We ran DFT (r2SCAN) on Cl in an interstitial position in copper manganese arsenide (MnCuAs) (space group Pnma) (remark: may include the filling of a band, for that concentration alone, with the framework broken) and found that its E_bind (single Cl interstitial) is -2.17 eV.
When Cl on F's site in C32H22F10N2O6 (space group P-1) (site 2i at 0.26 0.74 0.56, in equilibrium with the phases into which the crystal would decompose) is calculated with r2SCAN+rVV10 with HSE06 band edges, the formation energy ΔEf with the Fermi level at the center of the bandgap is -0.07 eV.
We ran r2SCAN with HSE06 band edges on interstitial H in La2Zr2O7 (space group C2/m) and found that its (1+/1−) CTL above the VBM is 3.83 eV and its (1+/1−) CTL below the CBM is 1.80 eV.
We ran PBE0 on a P substitutional on Ge complexed with an Al substitutional on Ge in α-quartz germanium dioxide and found that its pair binding energy (isolated defects minus complex) for Al_{Ge}[0] + P_{Ge}[1+] → (Al_{Ge}–P_{Ge})[1+] is 0.43 eV and its pair binding energy (isolated defects minus complex) for Al_{Ge}[1−] + P_{Ge}[1+] → (Al_{Ge}–P_{Ge})[0] is 1.05 eV.
When LiHF (space group C2/m) is calculated with DFT (PBEsol) (remark: doubtful), the softest optical mode frequency at q = 0 (negative if unstable) is 176.5 1/cm.
We ran AM05 on AgGaC4P2N2 (space group Cmm2) and found that its hole effective mass mh* harmonically averaged over directions is 1.948 m₀.
We ran DFT (r2SCAN) on La2Mn2Cu15 (space group R-3m) and found that its product of resistivity and electron mean free path along the least favourable axis is 22.0 ×10⁻¹⁶ Ω m².
When the 2D heterostructure HfSe2/PtS2 is calculated with r2SCAN+rVV10, the interfacial binding energy (Eb) is 14.43 meV/Å², the van der Waals gap is 3.373 Å and the interface dipole is -0.018 eV.
We ran r2SCAN+rVV10 with HSE06 band edges on a CaCd2Sb2(0001) [P-3m1]/InSe(0001) [P6_3/mmc] heterostructure and found that its barrier height for holes going from the film to the substrate is 1.61 eV and its barrier height for electrons going from the substrate to the film is 1.07 eV.
We ran r2SCAN with HSE06 band edges on C on O's site in ZnPt3O6 (space group Cmmm) (site 8p at 0.21 0.37 0, in equilibrium with the phases into which the crystal would decompose) (remark: further charges may be stable) and found that its formation energy ΔEf with the Fermi level at the center of the bandgap is 4.40 eV.
We ran r2SCAN+U+rVV10 on Na2MoBr6 (space group R-3) and found that its isochoric specific heat capacity (298 K) is 0.348 J/(g K).
When a Sb substitutional on Se in zirconium triselenide (ZrSe3) (space group P2_1/m) (Wyck. 2e, frac. coords [0.61, 0.25, 0.83]) is calculated with DD-RSH-CAM, the (3+/2+) CTL above the VBM is 0.11 eV, the (3+/2+) CTL below the CBM is 0.99 eV, the (2+/1+) CTL above the VBM is 0.19 eV, the (2+/1+) CTL below the CBM is 0.92 eV, the (1+/0) CTL above the VBM is 0.44 eV and the (1+/0) CTL below the CBM is 0.67 eV.
We ran hybrid DFT (HSE06) on a neutral Al antisite on the Au site in Zr2AuAl3 (space group R-3m) (48-atom supercell, referenced to the pure elements) (remark: doubtful: it includes the strain energy of another functional's geometry) and found that its formation energy E_f is 0.26 eV.
We ran r2SCAN+rVV10 on K3Ce2HgS6 (space group C2/m) and found that its plasma energy is 0.12 eV, its root-mean-square Fermi velocity is 0.10 ×10⁵ m/s, its ρ0 × λ is 380 ×10⁻¹⁶ Ω m², its minimum plasma frequency is 0.02 eV, its maximum Drude plasma frequency is 0.18 eV and its product of resistivity and electron mean free path along the most favourable axis is 170 ×10⁻¹⁶ Ω m².
We ran r2SCAN+rVV10 with HSE06 band edges on a Mg self-interstitial in SrMg2Sb2 (space group P-3m1) (in the growth limit that most favours this defect) (remark: further charges may be stable) and found that its formation energy (charge +2, Fermi level at VBM) is -0.54 eV, its formation energy (charge +1, Fermi level at VBM) is 0.29 eV and its formation energy (charge 0, Fermi level at VBM) is 1.42 eV.
We ran DFT (r2SCAN) on Ta5NbC6 (space group C2/m) and found that its product of resistivity and electron mean free path along the least favourable axis is 8.95 ×10⁻¹⁶ Ω m².
When Pca21 ZrO2(100) on I-42m Zr3GeO8(001) is calculated with r2SCAN+rVV10, the interface separation energy is 3.26 J/m^2, the minimum distance across the interface d_min is 2.16 Å and the interface dipole is 0.0559 eV.
When the Cu 2p core level of delafossite CuScO2 (space group R-3m) (reference: copper, in space group 225) is calculated with DFT (r2SCAN), the binding energy with respect to the top of the valence band is 932.09 eV, the core-level shift is -0.61 eV, the initial-state component of the XPS chemical shift is -1.67 eV and the final-state relaxation component of ΔBE is 1.06 eV.
We ran r2SCAN with HSE06 band edges on a N substitutional on O in α-dibismuth trimolybdenum dodecaoxide (4e position (0.38, 0.21, 0.43), grown under conditions most conducive to this defect) (remark: further charges may be stable) and found that its formation energy (charge +3, Fermi level at VBM) is 0.00 eV, its formation energy (charge +2, Fermi level at VBM) is 1.35 eV, its formation energy (charge +1, Fermi level at VBM) is 2.74 eV, its formation energy (charge 0, Fermi level at VBM) is 4.17 eV and its formation energy (charge -1, Fermi level at VBM) is 5.38 eV.
We ran r2SCAN with HSE06 band edges on B vacancy in cristobalite-type BPO4 (space group I-4) (remark: further charges may be stable) and found that its zero-phonon line energy E_ZPL for capture of an electron by the defect with charge -2 is 3.76 eV, its structural relaxation energy after a defect of charge -2 captures an electron is 1.48 eV, its avg. phonon energy (e⁻ capture at q = -2) is 112 meV, its lower limit on the Huang–Rhys factor for electron capture by a center of charge -2 is 13.3, its classical activation energy for non-radiative electron capture by a centre of charge -2 is 0.88 eV and its peak emission energy Eem for electron capture at charge -2 (if radiative) is 2.28 eV.
When HfFeRuGe (space group F-43m) is calculated with DFT (r2SCAN), the maximum phonon frequency is 285 1/cm, the highest zone-centre LO frequency is 275 1/cm, the mean phonon frequency is 188 1/cm, the Debye temp. (from avg. phonon frequency) is 361 K, the largest phonon band gap is 0 1/cm and the phonon zero-point energy EZP is 35.0 meV/atom.
When Ir-193 Mossbauer data on ScMgIr2 (space group Fm-3m) is calculated with DFT (r2SCAN), the δ(Ir) relative to metallic Ir is 0.45 mm/s and the nuclear quadrupole splitting of Ir is 0.00 mm/s.
When CaAg6Al6 (space group Immm) is calculated with DFT (r2SCAN), the product of resistivity and electron mean free path along the least favourable axis is 20.2 ×10⁻¹⁶ Ω m².
When NiPt3 (space group Imm2) is calculated with DFT (r2SCAN), the nickel 3d density of states at the Fermi energy per eV per nickel atom is 0.70 and the platinum 5d density of states at the Fermi energy per eV per platinum atom is 0.92.
When Hf3Zr3CoSb2 (space group P-62m) is calculated with DFT (r2SCAN), the DOS at the Fermi level (SOC included) is 0.65 per eV per atom.
When Ba3ZnTiWO9 (space group P6_3mc) is calculated with DFT (r2SCAN), the heat of formation is -2.93 eV/atom.
When CuMgGe2O6 (space group C2/c) is calculated with DFT (r2SCAN), the valence-band separation Ev1 − Ev2 within the VBM spin channel is 0.00 eV.
When a vacancy of O next to a vacancy of Y in cubic Y2O3 (space group Ia-3) is calculated with hybrid DFT (HSE06) (remark: the host may rearrange around v_O–v_Y(+3); the host may rearrange around v_O–v_Y(+2)), the (3+/2+) CTL above the VBM is 0.50 eV and the (3+/2+) CTL below the CBM is 5.16 eV.
When Mg(ClO4)2 (space group P21/c) is calculated with DFT (r2SCAN), the bulk modulus K is 35 GPa.
When wadeite-type K2SnSi3O9 is calculated with DFT (r2SCAN), the bulk modulus K is 79 GPa.
When Zr5Sn3P (space group P6_3/mcm) is calculated with DFT (r2SCAN), the average vibrational frequency of the zirconium atoms is 160 1/cm, the average vibrational frequency of the tin atoms is 135 1/cm and the average vibrational frequency of the phosphorus atoms is 298 1/cm.
When Ca2Ag2USe6 (space group C2/m) is calculated with r2SCAN+rVV10, the heat of formation is -1.22 eV/atom.